Calculated properties

r2SCAN with spin–orbit coupling run on Sr3Lu2O6 [I4/mmm], electrons finished: Seebeck coefficient at room temperature and a carrier concentration of 1e+18 cm⁻³ = -384 μV/K, Seebeck coefficient at room temperature and a carrier concentration of 1e+19 cm⁻³ = -196 μV/K, Seebeck coefficient at room temperature and a carrier concentration of 1e+20 cm⁻³ = -85 μV/K, Seebeck coefficient at room temperature and a carrier concentration of 1e+21 cm⁻³ = -33 μV/K
r2SCAN with spin–orbit coupling run on monoclinic As2Se3, holes in the valence band finished: Seebeck coefficient at room temperature and a carrier concentration of 1e+18 cm⁻³ = 562 μV/K, Seebeck coefficient at room temperature and a carrier concentration of 1e+19 cm⁻³ = 364 μV/K, Seebeck coefficient at room temperature and a carrier concentration of 1e+20 cm⁻³ = 174 μV/K, Seebeck coefficient at room temperature and a carrier concentration of 1e+21 cm⁻³ = 41 μV/K
HSE06 with spin–orbit coupling run on ordered Ga0.5Al1.5O3 [R-3, #148], holes in the valence band finished: Seebeck coefficient at room temperature and a carrier concentration of 1e+18 cm⁻³ = 763 μV/K, Seebeck coefficient at room temperature and a carrier concentration of 1e+19 cm⁻³ = 565 μV/K, Seebeck coefficient at room temperature and a carrier concentration of 1e+20 cm⁻³ = 368 μV/K, Seebeck coefficient at room temperature and a carrier concentration of 1e+21 cm⁻³ = 183 μV/K
HSE06 with spin–orbit coupling run on Suzuki-type Li6MgBr8, n-type conduction finished: Seebeck coefficient at room temperature and a carrier concentration of 1e+18 cm⁻³ = -352 μV/K, Seebeck coefficient at room temperature and a carrier concentration of 1e+19 cm⁻³ = -168 μV/K, Seebeck coefficient at room temperature and a carrier concentration of 1e+20 cm⁻³ = -47 μV/K
r2SCAN with spin–orbit coupling run on CaS2O7 [P-1, #2], n-type conduction finished: Seebeck coefficient at room temperature and a carrier concentration of 1e+18 cm⁻³ = -442 μV/K, Seebeck coefficient at room temperature and a carrier concentration of 1e+19 cm⁻³ = -249 μV/K, Seebeck coefficient at room temperature and a carrier concentration of 1e+20 cm⁻³ = -89 μV/K
r2SCAN with spin–orbit coupling run on Y2HfO5 [Cmcm, #63], n-type conduction finished: Seebeck coefficient at room temperature and a carrier concentration of 1e+18 cm⁻³ = -412 μV/K, Seebeck coefficient at room temperature and a carrier concentration of 1e+19 cm⁻³ = -220 μV/K, Seebeck coefficient at room temperature and a carrier concentration of 1e+20 cm⁻³ = -72 μV/K
HSE06 with spin–orbit coupling run on ZrTe5 [Cmcm, #63], holes in the valence band finished: Seebeck coefficient at room temperature and a carrier concentration of 1e+19 cm⁻³ = 154 μV/K, Seebeck coefficient at room temperature and a carrier concentration of 1e+20 cm⁻³ = 84 μV/K
r2SCAN with spin–orbit coupling run on Rb2BaMo2O8 [R-3m, #166], n-type conduction finished: Seebeck coefficient at room temperature and a carrier concentration of 1e+18 cm⁻³ = -707 μV/K, Seebeck coefficient at room temperature and a carrier concentration of 1e+19 cm⁻³ = -508 μV/K, Seebeck coefficient at room temperature and a carrier concentration of 1e+20 cm⁻³ = -312 μV/K, Seebeck coefficient at room temperature and a carrier concentration of 1e+21 cm⁻³ = -127 μV/K
HSE06 with spin–orbit coupling run on Ba3Sc4O9 [R-3m], holes finished: Seebeck coefficient at room temperature and a carrier concentration of 1e+18 cm⁻³ = 534 μV/K, Seebeck coefficient at room temperature and a carrier concentration of 1e+19 cm⁻³ = 337 μV/K, Seebeck coefficient at room temperature and a carrier concentration of 1e+20 cm⁻³ = 156 μV/K, Seebeck coefficient at room temperature and a carrier concentration of 1e+21 cm⁻³ = 79 μV/K
HSE06 with spin–orbit coupling run on Ag3NbSe2S2 [Cmm2, #35], n-type conduction finished: Seebeck coefficient at room temperature and a carrier concentration of 1e+18 cm⁻³ = -618 μV/K, Seebeck coefficient at room temperature and a carrier concentration of 1e+19 cm⁻³ = -420 μV/K, Seebeck coefficient at room temperature and a carrier concentration of 1e+20 cm⁻³ = -232 μV/K, Seebeck coefficient at room temperature and a carrier concentration of 1e+21 cm⁻³ = -79 μV/K
HSE06 hybrid DFT run on Sc2Mo3O12 [Pbcn], holes (remark: The holes are so heavy that they may hop rather than move in bands, which the calculation assumes) finished: Seebeck coefficient at room temperature and a carrier concentration of 1e+18 cm⁻³ = 706 μV/K, Seebeck coefficient at room temperature and a carrier concentration of 1e+19 cm⁻³ = 508 μV/K, Seebeck coefficient at room temperature and a carrier concentration of 1e+20 cm⁻³ = 312 μV/K, Seebeck coefficient at room temperature and a carrier concentration of 1e+21 cm⁻³ = 129 μV/K
r2SCAN with spin–orbit coupling run on Sr2InTaO6 [I4/m, #87], n-type conduction finished: Seebeck coefficient at room temperature and a carrier concentration of 1e+18 cm⁻³ = -510 μV/K, Seebeck coefficient at room temperature and a carrier concentration of 1e+19 cm⁻³ = -315 μV/K, Seebeck coefficient at room temperature and a carrier concentration of 1e+20 cm⁻³ = -138 μV/K, Seebeck coefficient at room temperature and a carrier concentration of 1e+21 cm⁻³ = -55 μV/K
HSE06 with spin–orbit coupling run on NaBaBi [P-62m, #189], holes in the valence band finished: Seebeck coefficient at room temperature and a carrier concentration of 1e+18 cm⁻³ = 341 μV/K, Seebeck coefficient at room temperature and a carrier concentration of 1e+19 cm⁻³ = 176 μV/K, Seebeck coefficient at room temperature and a carrier concentration of 1e+20 cm⁻³ = 79 μV/K, Seebeck coefficient at room temperature and a carrier concentration of 1e+21 cm⁻³ = 32 μV/K
HSE06 with spin–orbit coupling run on Cu4Mo5O17 [P-1], electrons (remark: The electrons are so heavy that they may hop rather than move in bands, which the calculation assumes) finished: Seebeck coefficient at room temperature and a carrier concentration of 1e+18 cm⁻³ = -669 μV/K, Seebeck coefficient at room temperature and a carrier concentration of 1e+19 cm⁻³ = -470 μV/K, Seebeck coefficient at room temperature and a carrier concentration of 1e+20 cm⁻³ = -273 μV/K, Seebeck coefficient at room temperature and a carrier concentration of 1e+21 cm⁻³ = -82 μV/K
r2SCAN with spin–orbit coupling run on 4H-SnSe2, holes in the valence band (remark: The undoped crystal's own electrons and holes change the coefficient by 10 μV/K or more up to 10¹⁸ per cm³ at 600 K and up to 10¹⁹ at 900 K, and the second set's often at heavier doping and lower temperature too. Those values, of which some even have their sign reversed, hang on the gap, and on giving electrons and holes the same relaxation time. r2SCAN usually makes a gap too narrow. HSE06 gives these bands a gap of 1.03 eV) finished: Seebeck coefficient at room temperature and a carrier concentration of 1e+18 cm⁻³ = 625 μV/K, Seebeck coefficient at room temperature and a carrier concentration of 1e+19 cm⁻³ = 427 μV/K, Seebeck coefficient at room temperature and a carrier concentration of 1e+20 cm⁻³ = 236 μV/K, Seebeck coefficient at room temperature and a carrier concentration of 1e+21 cm⁻³ = 83 μV/K
HSE06 with spin–orbit coupling run on usovite (Ba2CaMgAl2F14), n-type conduction finished: Seebeck coefficient at room temperature and a carrier concentration of 1e+18 cm⁻³ = -406 μV/K, Seebeck coefficient at room temperature and a carrier concentration of 1e+19 cm⁻³ = -215 μV/K, Seebeck coefficient at room temperature and a carrier concentration of 1e+20 cm⁻³ = -71 μV/K
r2SCAN with spin–orbit coupling run on PbGe4O9 [C2], holes finished: Seebeck coefficient at room temperature and a carrier concentration of 1e+18 cm⁻³ = 746 μV/K, Seebeck coefficient at room temperature and a carrier concentration of 1e+19 cm⁻³ = 548 μV/K, Seebeck coefficient at room temperature and a carrier concentration of 1e+20 cm⁻³ = 350 μV/K, Seebeck coefficient at room temperature and a carrier concentration of 1e+21 cm⁻³ = 160 μV/K
HSE06 with spin–orbit coupling run on ordered Ba0.5Sr0.5F2 [I41/amd, #141], n-type conduction finished: Seebeck coefficient at room temperature and a carrier concentration of 1e+18 cm⁻³ = -406 μV/K, Seebeck coefficient at room temperature and a carrier concentration of 1e+19 cm⁻³ = -215 μV/K, Seebeck coefficient at room temperature and a carrier concentration of 1e+20 cm⁻³ = -69 μV/K
HSE06 hybrid DFT run on ErBi2O4Cl [P4/mmm, #123], holes in the valence band finished: Seebeck coefficient at room temperature and a carrier concentration of 1e+18 cm⁻³ = 558 μV/K, Seebeck coefficient at room temperature and a carrier concentration of 1e+19 cm⁻³ = 361 μV/K, Seebeck coefficient at room temperature and a carrier concentration of 1e+20 cm⁻³ = 176 μV/K, Seebeck coefficient at room temperature and a carrier concentration of 1e+21 cm⁻³ = 65 μV/K
HSE06 with spin–orbit coupling run on ordered Bi2Se2.5S0.5 [C2/m, #12], holes in the valence band finished: Seebeck coefficient at room temperature and a carrier concentration of 1e+18 cm⁻³ = -59 μV/K, Seebeck coefficient at room temperature and a carrier concentration of 1e+19 cm⁻³ = 130 μV/K, Seebeck coefficient at room temperature and a carrier concentration of 1e+20 cm⁻³ = 216 μV/K, Seebeck coefficient at room temperature and a carrier concentration of 1e+21 cm⁻³ = 59 μV/K
r2SCAN with spin–orbit coupling run on SrSbF5 [Pbcm, #57], n-type conduction finished: Seebeck coefficient at room temperature and a carrier concentration of 1e+18 cm⁻³ = -477 μV/K, Seebeck coefficient at room temperature and a carrier concentration of 1e+19 cm⁻³ = -285 μV/K, Seebeck coefficient at room temperature and a carrier concentration of 1e+20 cm⁻³ = -137 μV/K, Seebeck coefficient at room temperature and a carrier concentration of 1e+21 cm⁻³ = -52 μV/K
HSE06 with spin–orbit coupling run on CaPO3F·2H2O [P-1, #2], holes in the valence band (remark: The holes are so heavy that they may hop rather than move in bands, which the calculation assumes) finished: Seebeck coefficient at room temperature and a carrier concentration of 1e+18 cm⁻³ = 758 μV/K, Seebeck coefficient at room temperature and a carrier concentration of 1e+19 cm⁻³ = 560 μV/K, Seebeck coefficient at room temperature and a carrier concentration of 1e+20 cm⁻³ = 361 μV/K, Seebeck coefficient at room temperature and a carrier concentration of 1e+21 cm⁻³ = 160 μV/K
r2SCAN with spin–orbit coupling run on CaLa2Te4 [I-42d, #122], n-type conduction finished: Seebeck coefficient at room temperature and a carrier concentration of 1e+18 cm⁻³ = -424 μV/K, Seebeck coefficient at room temperature and a carrier concentration of 1e+19 cm⁻³ = -238 μV/K, Seebeck coefficient at room temperature and a carrier concentration of 1e+20 cm⁻³ = -131 μV/K, Seebeck coefficient at room temperature and a carrier concentration of 1e+21 cm⁻³ = -74 μV/K
HSE06 with spin–orbit coupling run on MoTe2 [P-6m2, #187], n-type conduction finished: Seebeck coefficient at room temperature and a carrier concentration of 1e+18 cm⁻³ = -590 μV/K, Seebeck coefficient at room temperature and a carrier concentration of 1e+19 cm⁻³ = -393 μV/K, Seebeck coefficient at room temperature and a carrier concentration of 1e+20 cm⁻³ = -206 μV/K, Seebeck coefficient at room temperature and a carrier concentration of 1e+21 cm⁻³ = -68 μV/K